Calculated properties

r2SCAN+rVV10 with HSE06 band edges gives the Ag₃PS₄(010)/HgF₂(111) interface a valence-band edge of Ag₃PS₄ above that of HgF₂ of 1.98 eV and a conduction-band edge of Ag₃PS₄ above that of HgF₂ of 1.79 eV.
r2SCAN+rVV10 with HSE06 band edges predicts that the cubic GaN(110)/cubic ZrO₂(111) interface has a valence-band edge of GaN above that of ZrO₂ of 1.48 eV and a conduction-band edge of GaN above that of ZrO₂ of -0.51 eV. As measured, the interface of GaN with ZrO2 has a valence band offset of 1 eV (GaN's edge is the higher, film, ZrO2 by atomic layer deposition, XPS) and a conduction band offset of 1.2 eV (ZrO2's edge is the higher, film, ZrO2 by atomic layer deposition, XPS).
r2SCAN+rVV10 gives the AlSb(110)/AgInSe₂(110) interface, lattice match 2 (remark: not checked against measurements) a valence-band edge of AlSb above that of AgInSe₂ of 0.72 eV and a conduction-band edge of AlSb above that of AgInSe₂ of 1.63 eV.
r2SCAN+rVV10 with HSE06 band edges predicts that R-3m CsICl2(11-20) on P-3m1 Ge2As2Te5(0001) has a valence-band edge of CsICl₂ above that of Ge₂As₂Te₅ of -1.84 eV and a conduction-band edge of CsICl₂ above that of Ge₂As₂Te₅ of 0.915 eV.
r2SCAN+rVV10 with HSE06 band edges predicts that the Sr₃Sn₂O₇(100)/Te(101̄0) interface has a valence-band edge of Sr₃Sn₂O₇ above that of Te of -2.40 eV and a conduction-band edge of Sr₃Sn₂O₇ above that of Te of 1.32 eV.
r2SCAN+rVV10 with HSE06 band edges gives the Gd₃Ga₅O₁₂(110)/AlInAs₂(112) [zincblende (110)] interface (remark: 4f levels left out) a valence-band edge of Gd₃Ga₅O₁₂ above that of AlInAs₂ of -2.41 eV and a conduction-band edge of Gd₃Ga₅O₁₂ above that of AlInAs₂ of 1.39 eV.
r2SCAN+rVV10 with HSE06 band edges predicts that the CoAl₂O₄(110)/GaAs(110) interface has a valence-band edge of CoAl₂O₄ above that of GaAs of -2.22 eV and a conduction-band edge of CoAl₂O₄ above that of GaAs of 1.56 eV.
r2SCAN+rVV10 with HSE06 band edges predicts that the cubic GeTe(100)/HgCdTe₂(001) [zincblende (100)] interface has a valence-band edge of GeTe above that of HgCdTe₂ of 0.730 eV and a conduction-band edge of GeTe above that of HgCdTe₂ of 0.579 eV.
r2SCAN+rVV10 gives the MgGeAs₂(001)/CuAlTe₂(001) interface, lattice match 2 (remark: not checked against measurements) a valence-band edge of MgGeAs₂ above that of CuAlTe₂ of -0.72 eV and a conduction-band edge of MgGeAs₂ above that of CuAlTe₂ of -1.06 eV.
r2SCAN+rVV10 with HSE06 band edges predicts that Fd-3m MgSc2S4(100) on P41212 TeO2(100) has a valence-band edge of MgSc₂S₄ above that of TeO₂ of 0.48 eV and a conduction-band edge of MgSc₂S₄ above that of TeO₂ of -1.03 eV.
r2SCAN+rVV10 with HSE06 band edges gives the InSe(0001) (P6̄m2)/Rb₂SnCl₆(111) interface a valence-band edge of InSe above that of Rb₂SnCl₆ of 2.23 eV and a conduction-band edge of InSe above that of Rb₂SnCl₆ of -0.439 eV.
r2SCAN+rVV10 with HSE06 band edges gives the TmOI(001)/Ta₂O₅(110) interface (remark: 4f levels left out) a valence-band edge of TmOI above that of Ta₂O₅ of 0.278 eV and a conduction-band edge of TmOI above that of Ta₂O₅ of -0.395 eV.